Computed values

compound & space group & system & theory & remark & result \\
\hline
ScTi2In3 & Cmmm & - & DFT (PBEsol) & - & volume 19 Å³/atom \\
Pm-3m MgAu(100) on P213 CoSi(100) & - & - & r²SCAN+rVV10 & - & work of separation 2.34 J/m²; shortest distance across 2.37 Å; contact potential 0.194 eV \\
YMg2Co & P-1 & - & r2SCAN meta-GGA & - & elastic constant (C24) -4.5 GPa; elastic constant (C25) -1.3 GPa; elastic constant (C26) -4.0 GPa; elastic constant (C34) 6.6 GPa; elastic constant (C35) 0.0 GPa; elastic constant (C36) -0.7 GPa \\
Nb3Mo2Ru & P4/mmm & using the V3Mo2Ru cell parameters & r2SCAN meta-GGA & - & density of states within about 0.2 eV of the Fermi level 0.546 states/eV per atom; Drude plasma energy (mean over directions) 6.918 eV; Drude plasma energy (in the basal plane) 7.382 eV; Drude plasma energy (along c) 5.881 eV; resistivity times mean free path, ρλ (mean over directions) 7.728 10⁻¹⁶ Ω m²; resistivity times mean free path, ρλ (in the basal plane) 6.933 10⁻¹⁶ Ω m² \\
C11H18Cl2N4OZn & P-1 & - & r²SCAN+rVV10 & - & mean Bader basin volume (N) 12.4 Å³; mean Bader basin volume (H) 5.6 Å³; mean Bader basin volume (Zn) 11.7 Å³; mean Bader basin volume (C) 9.4 Å³; mean Bader basin volume (O) 18.8 Å³; mean Bader basin volume (Cl) 32.4 Å³ \\
Ca2MgPd3Sb4 & P-4m2 & neutral Sb vacancy (site 1 of 3), 30-atom cell, from the pure elements & DFT (PBEsol) & - & formation energy 0.9 eV \\
MgHgS2 & R-3m & under an applied pressure of 4 GPa & r2SCAN meta-GGA & - & volume 22 Å³/atom \\
Ca3Ni4Ga2 & C2/m & - & r2SCAN meta-GGA & - & permittivity at 633 nm (ε1) -4.0; permittivity at 633 nm (ε2) 13 \\
RbAgThS3 & Cmcm & - & r²SCAN+rVV10 & - & electron density of states mass 1.6 m_e; effective density of conduction states at 300 K 4.9e+19 per cm³; distance to the next conduction band 0.00 eV; hole mass 1.8 m_e; hole density of states mass 3.5 m_e; effective density of valence states at 300 K 1.6e+20 per cm³ \\
PtAg8Au2 & Immm & - & r2SCAN meta-GGA & - & volume 18 Å³/atom \\
Fr2RbNbF6 & Fm-3m & - & r²SCAN shifted to the HSE06 gap & - & direct absorption at 589 nm 0.00 per μm; efficiency of an ideal solar cell 0.5 μm thick by direct absorption 0.1 % \\
C54 TiGe2 & Fddd & +1% biaxial strain in the (001) plane & DFT-LDA & without LO-TO splitting & highest zone-center phonon 321 cm-1 \\